| formula | space group | case | method | remark | result |
|---|---|---|---|---|---|
| rhombohedral NbSb3(PO4)6 | R3 | - | r²SCAN | - | n (E ⊥ c) 1.798; n_c 1.772 |
| AlB2-type MgB2 | - | (10-11) surface plane, 10.6-Å-thick slab | r²SCAN | - | density of electronic states g(E) within roughly 0.2 eV on either side of the Fermi level 0.226 states/eV per atom |
| WZn7 | Fm-3m | - | HSEsol | - | calculated bandgap energy 0.00 eV |
| orthorhombic ZrNb2Ga | Cmcm | - | r²SCAN | - | color coordinate L* 80; redness (a*) -1; b* 7; C* (CIELAB color) 7 |
| Zn0.55In0.37Sn0.08O1.265 glass | - | - | r2SCAN+rVV10 | a learned potential made the glass | mass density 6.19 g/cm³ |
| tetragonal Bi2IrO6 | P42/mnm | - | r²SCAN | - | volume per atom 14.1 A^3/atom |
| CdC4O4·2H2O | P21/c | - | r2SCAN+rVV10 | - | Cd 4d orbital occupancy per atom 10; centre of gravity of the occupied Cd 4d states with respect to the top of the valence band -7.26 eV; H 1s orbital occupancy per atom 0.4; centre of gravity of the occupied H 1s states with respect to the top of the valence band -8.39 eV; C 2p orbital occupancy per atom 2.2; centre of gravity of the occupied C 2p states with respect to the top of the valence band -6.11 eV |
| monoclinic Al2SeS | P2/m | - | PBEsol | - | modulus of rigidity (Hill average) 13.94 GPa; VRH-averaged elastic modulus E 36.21 GPa; ν (Hill average) 0.299; polycrystalline longitudinal sound velocity 4.167 km/s; polycrystalline transverse sound velocity 2.231 km/s |
| zincblende BeSe | F-43m | H interstitial defect (H_{i}) | r2SCAN with HSE06 band edges | - | transition level (1+/1-) above E_v 1.67 eV; transition level (1+/1-) below E_c 1.82 eV |
| monoclinic ZrSnF6 | P2/c | Nb replacing Zr (Nb_{Zr}) | r2SCAN+rVV10 with HSE06 band edges | - | acceptor level (0/1-) above E_v 3.75 eV |
| monoclinic Zn5Ga4Al2 | C2/m | - | r²SCAN | - | bulk modulus K 73 GPa |
| orthorhombic InAlN2 | Pmc21 | - | r²SCAN | - | second-order elastic constant C11 295 GPa; second-order elastic constant C12 118 GPa; second-order elastic constant C13 94.2 GPa; second-order elastic constant C22 298 GPa; second-order elastic constant C23 107 GPa; second-order elastic constant C33 326 GPa |